Simulation summary

We ran PET-OMat-S (machine-learned potential) on orthorhombic Pt₄WHf [Pmmm] and found that its unit-cell volume is 97.19 Å³ and its number of formula units Z is 1.
When cubic InCu₄Ca [F-43m] is calculated with HSE06, the unit-cell volume (Z = 4) is 386.3 Å³.
When monoclinic NaSbO₂ [P2₁/m] is calculated with HSE06+D3, the unit-cell volume (8 atoms) is 116.2 Å³.
We ran r²SCAN on monoclinic NiCs₂As₂ [C2/m] and found that its unit-cell volume (20 atoms) is 684.4 Å³.
When rhombohedral Bi₂CaLi₄ [R-3m] is calculated with r²SCAN, the unit-cell volume (hexagonal axes, 21 atoms) is 487.0 Å³.
We ran HISS on cubic Cu₂Ge [Fm-3m] and found that its unit-cell volume is 181.5 Å³ and its number of atoms in the cell is 12.
When monoclinic Sn₂PbTe₂Se [C2] is calculated with PET-OMAD-S (machine-learned potential), the unit-cell volume (24 atoms) is 724.1 Å³ and the volume per atom is 30.17 Å³.
We ran LDA on rhombohedral Ge₃SiS₈ [R-3m] and found that its unit-cell volume (hexagonal axes) is 655.0 Å³ and its number of formula units Z is 3.
We ran LDA on Cd3MgSe3Te [P3m1] and found that its unit-cell volume is 227.4 Å³ and its number of atoms in the cell is 8.
We ran PBEsol on Cs2InPBr6 [P4/mmm] and found that its unit-cell volume is 327.5 Å³ and its number of atoms in the cell is 10.
When Nb2S [P4/nmm] is calculated with optB88-vdW, the unit-cell volume (6 atoms) is 105.8 Å³.
We ran r2SCAN+rVV10 on Ag2ZrTe3 [C2/m] and found that its unit-cell volume is 666.7 Å³ and its number of formula units Z is 4.
We ran r²SCAN on orthorhombic Ga₃CrMg₂ [Cmcm] and found that its unit-cell volume is 412.8 Å³ and its number of atoms in the cell is 24.
When monoclinic IrNiLa₂ [Cm] is calculated with mBEEF, the unit-cell volume (8 atoms) is 222.7 Å³.
We ran PBE on orthorhombic PtMnSc [Amm2] and found that its unit-cell volume is 319.7 Å³ and its number of atoms in the cell is 18.
We ran r²SCAN on Pd2PtAl6 [Immm] and found that its unit-cell volume (18 atoms) is 308.5 Å³.
When tetragonal GaB₂N₂P [I-4m2] is calculated with vdW-DF2, the unit-cell volume (12 atoms) is 122.9 Å³.
When monoclinic TiGa₄O₈ [C2/m] is calculated with GFN1-xTB (tight binding) (remark: doubtful: it relaxed to a cell whose proportions differ from the given one's by over 8%), the unit-cell volume is 299.9 Å³ and the number of formula units Z is 2.
We ran r²SCAN on orthorhombic RuTiO₄ [Cmmm] and found that its unit-cell volume is 126.6 Å³, its number of formula units Z is 2 and its volume per atom is 10.55 Å³.
We ran r²SCAN on Ba3SiO5 [I4/mcm] and found that its unit-cell volume (Z = 4) is 600.5 Å³ and its volume per atom is 16.68 Å³.
When tetragonal InCs₂Cl₅ [P4/mmm] is calculated with HSE06, the unit-cell volume is 298.6 Å³ and the number of formula units Z is 1.
We ran vdW-DF-cx on Ta4CBr [P4mm] and found that its unit-cell volume (Z = 1) is 101.2 Å³ and its volume per atom is 16.86 Å³.
We ran RPBE on cubic GeSiO₄ [F-43m] and found that its unit-cell volume is 477.9 Å³, its number of atoms in the cell is 24 and its volume per atom is 19.91 Å³.
When orthorhombic AlMg₄ [Immm] is calculated with EAM (force field), the unit-cell volume is 215.3 Å³ and the number of atoms in the cell is 10.
We ran HSE06 on LiIrPb2O6 [R3] and found that its unit-cell volume (hexagonal axes) is 370.8 Å³ and its number of formula units Z is 3.
We ran r2SCAN+SOC on orthorhombic AlVNb [Imma] and found that its unit-cell volume is 186.7 Å³, its number of formula units Z is 4 and its volume per atom is 15.56 Å³.
We ran MACE-MPA-0+D3(BJ) (machine-learned potential) on trigonal Zn₂Cd₃MgS₆ [P31m] and found that its unit-cell volume (Z = 1) is 272.9 Å³.
We ran r²SCAN on orthorhombic SnSiO₄ [Cmcm] and found that its unit-cell volume is 282.0 Å³, its number of formula units Z is 4 and its volume per atom is 11.75 Å³.
We ran SevenNet-l3i5 (machine-learned potential) on monoclinic SnCuO₃ [C2/m] and found that its unit-cell volume (Z = 4) is 267.9 Å³ and its volume per atom is 13.40 Å³.
We ran PET-MAD-S 1.6 (machine-learned potential) on CaGa2Se4 [Cccm] and found that its unit-cell volume is 712.6 Å³, its number of formula units Z is 4 and its volume per atom is 25.45 Å³.
When rocksalt BaSe [Fm-3m] is calculated with B3LYP, the unit-cell volume is 305.4 Å³ and the number of formula units Z is 4.
We ran HSE06 on CdTeO4 [P2/c] and found that its unit-cell volume (Z = 2) is 153.5 Å³.